DFT results

actinium arsenide AcAs (Fm-3m) by HSE06 -> unit-cell volume (Z = 4) 265.8 Å³
Pt2Mo-type VNi2 (Immm) by PBEsol -> unit-cell volume 65.99 Å³, number of atoms in the cell 6, volume per atom 11.00 Å³
strontium magnesium platinum germanide SrMgPtGe2 (I-4m2) by r2SCAN+D3(BJ)-ATM -> unit-cell volume (Z = 2) 202.2 Å³
tungsten oxide WO (Pm-3m) by r2SCAN -> unit-cell volume (6 atoms) 69.75 Å³
copper zinc nickel oxide Cu2ZnNiO5 (P2/m) by r2SCAN+U -> unit-cell volume (72 atoms) 709.9 Å³, volume per atom 9.860 Å³
ZrTa3C4 (I4/mmm) by r2SCAN -> unit-cell volume (Z = 2) 184.2 Å³
Nb-V compound Nb5V (C2/m) by PET-MAD-S 1.6 (machine-learned potential) -> unit-cell volume (12 atoms) 209.6 Å³, volume per atom 17.47 Å³
La4Ge3 (I-43d) by r2SCAN -> unit-cell volume (Z = 4) 828.8 Å³
AgIO3 (Pca21) by HSE06+D3 -> unit-cell volume (Z = 8) 604.8 Å³
Ga2AsSb (P3m1) by MACE-MPA-0 (machine-learned potential) -> unit-cell volume 321.8 Å³, number of formula units Z 3
LuCa2SbO6 (C2/m) by PBEsol+D3 -> unit-cell volume (20 atoms) 255.4 Å³
potassium copper niobium selenide K2CuNbSe4 (Fddd) by r2SCAN -> unit-cell volume (Z = 8) 1888 Å³, volume per atom 29.49 Å³
CuAgAl2Te4 (P1) by LDA -> unit-cell volume (Z = 2) 451.7 Å³, volume per atom 28.23 Å³
Cs-Au compound CsAu (Pm-3m) by PET-OMAD-S (machine-learned potential) -> unit-cell volume 71.93 Å³, number of atoms in the cell 2
hafnium titanium oxide Hf3Ti2O10 (I4/mmm) by MACE-MPA-0 (machine-learned potential) -> unit-cell volume (30 atoms) 309.5 Å³
chalcopyrite GaAgS2 by LDA -> unit-cell volume (Z = 4) 324.3 Å³, volume per atom 20.27 Å³
GaAl2Zn3Au3Ti3 (P-1) by r2SCAN -> unit-cell volume 187.2 Å³, number of atoms in the cell 12
La-Ru-Ag compound La2RuAg (P21/m) by PBEsol -> unit-cell volume 201.3 Å³, number of atoms in the cell 8
cesium copper oxide Cs3CuO4 (I-42m) by r2SCAN -> unit-cell volume 381.0 Å³, number of formula units Z 2
Cu5Sm2Ba4SbO14 (P4/mbm) by r2SCAN -> unit-cell volume (52 atoms) 730.1 Å³, volume per atom 14.04 Å³
barium copper silicide BaCuSi (P213) by r2SCAN -> unit-cell volume (12 atoms) 289.8 Å³
RhAs (Pnma) by r2SCAN+rVV10 -> unit-cell volume (8 atoms) 123.6 Å³
antifluorite SnMg2 (Fm-3m) by r2SCAN -> unit-cell volume (Z = 4) 307.6 Å³
YSc2In3Te6 (C2/m) by PBEsol -> unit-cell volume 721.5 Å³, number of atoms in the cell 24
2H-CrS2 by optPBE-vdW -> unit-cell volume (6 atoms) 102.4 Å³
magnesium vanadium iodide MgV2I6 (C2/m) by rVV10 -> unit-cell volume 595.0 Å³, number of formula units Z 2
Dy-Y-Pd-In compound DyY2PdIn5 (Amm2) by MACE-MPA-0 (machine-learned potential) -> unit-cell volume (Z = 2) 442.2 Å³
niobium lead carbide Nb2PbC (P63/mmc) by PBEsol -> unit-cell volume (8 atoms) 129.2 Å³
Al3Ti6C2N (P6322) by PET-OMat-S (machine-learned potential) -> unit-cell volume (24 atoms) 329.9 Å³
γ-GaSe (R3m) by BEEF-vdW -> unit-cell volume (hexagonal axes, 12 atoms) 327.2 Å³
Fe-Ru-Ir compound FeRu2Ir8 (Cm) by MACE-MPA-0 (machine-learned potential) (remark: not the ground state) -> unit-cell volume (Z = 2) 311.7 Å³, volume per atom 14.17 Å³
SiGe (P3m1) by PET-MAD-S 1.6 (machine-learned potential) -> unit-cell volume 171.3 Å³, number of formula units Z 4